Computed values

DFT (r2SCAN) predicts that rhombohedral Cr7Mo (space group R-3m) has a Vzz(Mo) of -0.38 ×10²¹ V/m², an asymmetry parameter η of the Mo EFG tensor of 0.00, a magnitude of the Mo quadrupole coupling constant of 0.202 MHz and a highest pure quadrupole resonance frequency of molybdenum of 0.061 MHz.
hybrid DFT (HSE06) gives As on Al's site in amorphous Al2SiO5 (mean over sites) (remark: this method failed its lab check; a learned potential made the glass; HSE06 spreads holes too much in silica) an E(+2/+1) - E_VBM of 2.36 eV, an E_CBM - E(+2/+1) of 3.38 eV, an E(+1/0) - E_VBM of 1.65 eV, an E_CBM - E(+1/0) of 4.09 eV, an E(0/-1) - E_VBM of 4.65 eV and an E_CBM - E(0/-1) of 1.09 eV.
r²SCAN+U gives trigonal NiZnHgF6 (space group P-31c) an unsigned on-site spin magnetic moment (Ni, w/ SOC) of 1.74 μ_B.
HSE06 + spin-orbit coupling predicts that electrons in BaPdO3 (space group P63mc) has a Seebeck coefficient at 900 K and a carrier concentration of 1e+18 cm⁻³ of -828 μV K⁻¹, a Seebeck coefficient at 900 K and a carrier concentration of 1e+19 cm⁻³ of -630 μV K⁻¹, a Seebeck coefficient at 900 K and a carrier concentration of 1e+20 cm⁻³ of -432 μV K⁻¹ and a Seebeck coefficient at 900 K and a carrier concentration of 1e+21 cm⁻³ of -236 μV K⁻¹.
rVV10 gives SrOCl (space group C2/m) (on the lattice of CaOCl) a theoretical minimum direct energy gap of 2.915 eV.
DFT (r2SCAN) predicts that monoclinic Cu3Rh2Sr2 (space group C2/m) has an imaginary part of the interband dielectric function at 0.5 eV of 39, an imaginary part of the interband dielectric function at 0.75 eV of 34, an imaginary part of the interband dielectric function at 1 eV of 33, an imaginary part of the interband dielectric function at 1.25 eV of 29, an imaginary part of the interband dielectric function at 1.5 eV of 22 and an imaginary part of the interband dielectric function at 2 eV of 14.
r²SCAN+rVV10 gives tetragonal Sn2La5OSe (space group P4/mmm) a La 5d orbital occupancy per atom of 1.9, a La 5d-band center vs. EF (occupied states) of -2.06 eV, a La 4f orbital occupancy per atom of 0.2, a La 4f-band center vs. EF (occupied states) of -2.19 eV, a Sn 5s orbital occupancy per atom of 1.4 and a Sn 5s-band center vs. EF (occupied states) of -6.96 eV.
DFT (r2SCAN) predicts that tetragonal In14Ag3Rh13 (space group P4/mmm) has a ρ of 10.79 g/cc, an energy above the convex hull of competing phases of 17 meV atom⁻¹, a cohesive energy Ec of 4.20 eV/atom and a DOS(EF) of 0.34 per eV per atom.
r²SCAN+rVV10 predicts that amorphous La47Hf30Al23 oxide (remark: a learned potential made the glass) has a harmonic phonon specific heat at 500 K of 0.393 J/g·K and a harmonic phonon specific heat at 600 K of 0.405 J/g·K.
DFT (r2SCAN) gives WCoBe (space group Imma) a shear elastic modulus of 139 GPa and a Young's modulus E of 349 GPa.
r²SCAN with HSE06 band edges predicts that Zr on the Y site in perovskite ScYO3 (in the growth that favours it most) has a midgap formation energy of -0.50 eV.
r²SCAN+rVV10 shifted to the HSE06 gap gives K3Sr2PaS6 (space group C2/m) an index of refraction at 589 nm for light polarized perpendicular to the ab-plane of 2.09, an index of refraction for b-polarized light (589 nm) of 2.16 and a refractive index na at 589 nm of 2.16.